Computed values

formula  symmetry  case  theory  work function [eV]
PrPdZn  P-62m  (0001) surface, ending in Pr3Pd over Pd2Zn3  r²SCAN  2.98
tetragonal Ga₃Zr₈Si₅Te₈ (001) surface  P4̄m2  -  GGA-PBEsol  4.75
orthorhombic lithium praseodymium germanide LiPrGe₂ (102) surface  Pnma  -  r²SCAN  2.48
ZrTi2N  Cmmm  (110) surface, ending in half a plane of Zr over Ti  r²SCAN  3.59
Mn5Ga2B2  Cmce  (001) surface, ending in MnGa2 over B  r²SCAN  3.99
rhombohedral cobalt indium tin sulfide Co₃InSnS₂ (011̄5) surface  R3̄m  half a layer of CoSn termination above S  r²SCAN  4.57
tetragonal tin vanadium oxide SnV₂O₆ (110) surface  P4₂/mnm  -  r²SCAN  5.40
tetragonal PdAgAu₂ intermetallic  P4/mmm  (100) surface plane, PdAu termination above AgAu  r²SCAN  5.22
Li8Hg  I4/mmm  (110) surface  r²SCAN  3.14
trigonal zinc chromium sulfide ZnCr₅S₆ (112̄2) surface  P3̄1m  -  r²SCAN  4.25
tetragonal neodymium bismuth telluride Nd₅Bi₄Te (001) surface  I4/m  -  r2SCAN+rVV10  3.58
SrMg4Ge2  P42/mnm  (110) surface, ending in half a plane of Mg over Mg2Ge  r²SCAN  3.39